First-principles data

Formula, Space group, Case, Theory, Remark, Result
trigonal In6P4AsSb, "P3m1, #156", ε_biax = -3% in the (0001) plane, GFN1-xTB (tight binding), -, strain energy Es 15.96 meV per atom; direction-averaged in-plane stress σip (positive for tension) -3.139 GPa
orthorhombic La2FeRhGe4, "Amm2, #38", ε_biax = +0.75% in the (010) plane, DFT-r2SCAN, -, strain energy Es 1.079 meV per atom; direction-averaged in-plane stress σip (positive for tension) 1.307 GPa
cubic UAl2 (uranium dialuminide), "Fd-3m, #227", "uniaxial strain ∥ [001]: +2.4%, transverse dimensions constant", PET-OMat-S (machine-learned potential), -, strain energy Es 6.388 meV per atom; uniaxial stress (tension positive) 4.312 GPa
trigonal CsRbLiRhBr6, "P3m1, #156", ε_biax = +1.5% in the (11-20) plane, AM05, -, strain energy Es 0.998 meV per atom; direction-averaged in-plane stress σip (positive for tension) 0.314 GPa
triclinic Sc4La3BiO12, "P1, #1", "+2% (001) biaxial strain, out-of-plane dimension fixed", DFT-PBEsol, doubtful: two programs disagree under PBEsol, strain energy Es 9.080 meV per atom
tetragonal Sr2Pt4Si3, "I-4m2, #119", ε_biax = -3% in the (100) plane, MACE-MPA-0 (machine-learned potential), -, strain energy Es 21.58 meV per atom; direction-averaged in-plane stress σip (positive for tension) -6.124 GPa
tetragonal PdCu8, "I4/mmm, #139", -1.2% [001] uniaxial strain, DFT-PBEsol, -, strain energy Es 0.361 meV per atom; uniaxial stress (tension positive) -0.780 GPa
tetragonal LaCoGe, "P4/nmm, #129", ε_biax = -2.25% in the (001) plane, DFT-PBEsol, doubtful, strain energy Es 8.827 meV per atom
cubic MnNi7, "Fm-3m, #225", ε_biax = -1.5% in the (001) plane, MEAM (force field), -, strain energy Es 3.688 meV per atom; direction-averaged in-plane stress σip (positive for tension) -3.652 GPa
tetragonal MnCoFe2, "P4/mmm, #123", -0.75% [001] uniaxial strain, MACE-MPA-0 (machine-learned potential), -, strain energy Es 0.255 meV per atom; uniaxial stress (tension positive) -0.973 GPa
M'-lutetium tantalate, -, ε_biax = -1% in the (100) plane, PET-MAD-S 1.6 (machine-learned potential), -, strain energy Es 2.154 meV per atom; direction-averaged in-plane stress σip (positive for tension) -2.884 GPa
MnFe2, Fmmm, +1.6% biaxial strain in the (001) plane, MEAM (force field), -, strain energy Es 5.739 meV per atom; direction-averaged in-plane stress σip (positive for tension) 4.660 GPa
tetragonal CsK2AsO4, "I-42m, #121", +1% [110] uniaxial strain, DFT-r2SCAN, -, strain energy Es 0.074 meV per atom; uniaxial stress (tension positive) 0.153 GPa
SC16 gallium(III) arsenide, -, -1% [110] uniaxial strain, DFT-r2SCAN, -, strain energy Es 0.740 meV per atom; uniaxial stress (tension positive) -1.194 GPa
triclinic C6H16B2Cl4N2, "P-1, #2", ε_biax = +1.5% in the (001) plane, rVV10, -, strain energy Es 0.365 meV per atom; direction-averaged in-plane stress σip (positive for tension) 0.400 GPa
orthorhombic BiInO3 (bismuth indate), "Pna2_1, #33", "+2.4% (001) biaxial strain, out-of-plane dimension fixed", SevenNet-l3i5 (machine-learned potential), -, strain energy Es 12.71 meV per atom; direction-averaged in-plane stress σip (positive for tension) 5.485 GPa
tetragonal CaC4O4 (calcium squarate), "I4_1/amd, #141", +0.8% [100] uniaxial strain, CHGNet 0.3.0 (machine-learned potential), -, strain energy Es 0.203 meV per atom; uniaxial stress (tension positive) 0.607 GPa
monoclinic Ga2Al4N3P3, "Cm, #8", ε_biax = -1% in the (100) plane, DFT-r2SCAN, -, strain energy Es 2.506 meV per atom; direction-averaged in-plane stress σip (positive for tension) -2.629 GPa
hexagonal FeCo4Pt, "P6/mmm, #191", sheared by +3% between the [0001] and [11-20] axes, PET-OMat-S (machine-learned potential), -, strain energy Es 1.443 meV per atom; τ_shear 1.276 GPa
rhombohedral ReB2 (rhenium diboride), "R-3m, #166", ε_biax = -1.6% in the (10-10) plane, PET-OMAD-S (machine-learned potential), -, strain energy Es 10.13 meV per atom; direction-averaged in-plane stress σip (positive for tension) -11.48 GPa
HfZrO4 (HZO), "Pmn2_1, #31", "uniaxial strain ∥ [100]: +3%, transverse dimensions constant", DFT-PBEsol, -, strain energy Es 9.000 meV per atom; uniaxial stress (tension positive) 9.307 GPa
tetragonal Ba2Cu4Sn3Bi, "P-4m2, #115", ε_biax = +1% in the (100) plane, DFT-PBEsol, -, strain energy Es 1.425 meV per atom; direction-averaged in-plane stress σip (positive for tension) 0.980 GPa
anatase titania, -, +1% [110] uniaxial strain, DFT-r2SCAN, -, strain energy Es 0.614 meV per atom; uniaxial stress (tension positive) 1.814 GPa
rhombohedral Be2Mg2Se3Te, "R3m, #160", +2% [1-100] uniaxial strain, DFT-r2SCAN, -, strain energy Es 1.808 meV per atom; uniaxial stress (tension positive) 1.227 GPa